First-principles data

Ni4In7SnO16 (space group P2/m), double counting: following, bands: r2scan, kelvin: 600, wavelength: 5000; r2SCAN+DMFT at 600 K with no U on the anions; paramagnet's gap in DMFT's optics: 0.0 eV; reflectance at 5000 nm by DMFT: 91 %; absorption coefficient at 5000 nm by DMFT: 23.1 per μm; weight of the conductivity under 0.5 eV by DMFT, as a share of the bands': 66 %; solar absorptance of a metal's flat surface by DMFT: 79 %; daylight transmittance of a metal's 10 nm film by DMFT: 92 %